First-principles data

With HSE06, we obtain for UPtCu4 (F-43m) a cell volume V of 337.9 Å³ and a number of atoms in the cell of 24.
With PET-MAD-S 1.6 (machine-learned potential), we obtain for In7GaP2As6 (Pmm2) a cell volume V of 432.4 Å³, a number of formula units Z of 1 and a volume per atom of 27.02 Å³.
With r2SCAN, we obtain for SrMgPF (C2/m) a cell volume V (32 atoms) of 669.4 Å³.
Calculations on Pb4ZnCuO6 (C2/m) with r2SCAN yield a cell volume V (24 atoms) of 373.2 Å³.
With r2SCAN+rVV10, we obtain for NaBa2O (Cmme) a cell volume V (16 atoms) of 710.2 Å³ and a volume per atom of 44.39 Å³.
With LDA, we obtain for Bi2Se2IBr (Pm) a cell volume V of 188.3 Å³ and a number of formula units Z of 1.
Calculations on Mn2V3O8 (C2/m) with r2SCAN yield a cell volume V (Z = 2) of 279.2 Å³ and a volume per atom of 10.74 Å³.
Calculations on ordered Zr0.5Ti0.5Se2 (P2/m) with HSE06+D3 yield a cell volume V (6 atoms) of 132.2 Å³.
With PBEsol, we obtain for CsMgAuSe2 (Cmme) a cell volume V (Z = 4) of 576.4 Å³.
With r2SCAN+rVV10, we obtain for Na3H3Se2S (P21/m) a cell volume V (18 atoms) of 325.3 Å³ and a volume per atom of 18.07 Å³.
With r2SCAN+D3(BJ), we obtain for In2SeS (R3m) a cell volume V (hexagonal axes) of 670.2 Å³ and a number of formula units Z of 6.
Calculations on Tl3TaS4 (I-43m) with PBEsol yield a cell volume V (Z = 2) of 438.2 Å³.
Calculations on HgGeH6 (Fm-3m) with r2SCAN+D3(BJ) yield a cell volume V (32 atoms) of 377.9 Å³.
With r2SCAN+rVV10, we obtain for W2Mo2Se3Te5 (Cm) a cell volume V of 572.5 Å³ and a number of formula units Z of 2.
With r2SCAN, we obtain for TiRh4Zn2Ge (P4/mmm) a cell volume V of 108.8 Å³ and a number of formula units Z of 1.
Calculations on Ta4Co5As5 (I-4) with r2SCAN yield a cell volume V (28 atoms) of 443.5 Å³ and a volume per atom of 15.84 Å³.